First-principles data

When Au1 Hf8 O32 Zr7 (P1, #1) is calculated with r²SCAN (remark: the magnetic order is undecided), the magnetic moment is 1.00 μB per formula unit.
When corundum-type Mn2O3 is calculated with PBE (remark: not the ground state), the magnetic moment is 6.36 μB/formula unit.
When Cs1 F5 Ga2 O1 (I41md, #109) is calculated with HSE06, the net magnetic moment is 0.00 μB/formula unit.
We ran r2SCAN+rVV10 on As5 Ba8 Cl1 (I-4, #82) and found that its total magnetic moment is 0.00 μB/formula unit.